Calculated properties

Crystal  Space group  Case  Theory  Work function φ [eV]
tetragonal YNi4Al8(110) surface  #139  2 Al termination above 2 Al and 2 Ni  DFT (r2SCAN)  4.29